DFT results

DFT (r2SCAN) predicts that SrGaN (#129) has a luminous transmittance T_lum for a 10 nm thin film of 63 %, a hyperbolic bandwidth of 0.31 eV and an average interband contribution to Im(ε) in the 800–2500 nm range of 8.6.
r²SCAN+rVV10 predicts that cubic LaRu₂ (111) on hexagonal ScB₂ (0001) has a work per unit area to separate the interface into two free surfaces of 4.78 J/m2, a d_min (film–substrate) of 2.26 Å and a contact potential V_c of -2.87 eV.
DFT (r2SCAN) predicts that BaIn4 (P-1) has a formation energy of -0.47 eV/atom.
r²SCAN with HSE06's shift predicts that a-Si-Y-O-N (cation ratio Si:Y = 94:6, N/(N+O) = 0.78) (remark: a learned potential made the glass) has a theoretical optical band gap E_g from the Tauc plot of 4.486 eV and a refractive index at 633 nm of 1.962.
DFT (r2SCAN) predicts that CaCdSi₂O₆ (#2) has an electron effective mass along a direction 9° from [111̄] of 0.46 m_0, an electron effective mass along a direction 16° from [101] of 0.48 m_0 and an electron effective mass along a direction 10° from [11̄1̄] of 0.52 m_0.
DFT (LDA) gives VPd₃ (#221) (+3% [001] uniaxial strain) (remark: doubtful) an average electron speed at the Fermi level of 2.004 10⁵ m/s.
DFT (r2SCAN) gives MoFe₄Ru (#216) (remark: metallic, and in good metals electrons carry most of the heat) a ratio of bulk modulus to shear modulus of 2.22, a longitudinal wave velocity of 5.83 km s⁻¹, a shear-wave speed c_s of 3.09 km s⁻¹, a Debye-averaged speed of sound of 3.46 km s⁻¹, a T_D of 442 K and a glass limit of κ_lat of 1.2 W m⁻¹ K⁻¹.
DFT (r2SCAN) gives BaTi₂O₅ (barium dititanate) (#63) a volumetric mass density of 5.06 g/cm^3, a decomposition energy (negative if stable) of 137 meV/atom and a cohesive energy E_c of 6.46 eV/atom. Experiment gives BaTi2O5 (monoclinic, C2) a density of 5.2 g/cm³ (single crystal).
r²SCAN+rVV10 predicts that C₇H₄AgNO₂S₂ (#14) has an elastic modulus c46 of 4.3 GPa.
DFT (r2SCAN) gives Li₂BaPa₂O₇ (#139) an electron density-of-states effective mass of 17 m_0, a conduction-band effective DOS at 300 K of 1.7e+21 per cm³, an energy distance from the lowest conduction band to the next of 0.00 eV, an effective mass of a hole (m*_h) of 1.8 m_0, a m_dh* of 2.8 m_0 and a valence band effective density of states N_v at 300 K of 1.2e+20 per cm³.
r²SCAN with HSE06 band edges predicts that the Ni_Hg defect in HgBeSe₂ (#33) (remark: further charges may be stable) has a (+/0) charge transition level above the VBM of 0.09 eV, a (+/0) charge transition level below the CBM of 1.83 eV, a (0/-) charge transition level above the VBM of 1.51 eV and a (0/-) charge transition level below the CBM of 0.41 eV.
DFT (LDA) gives a (100)-oriented AlBN₂ surface (#115) (film thickness 4.2 Å) a surface IP of 5.61 eV.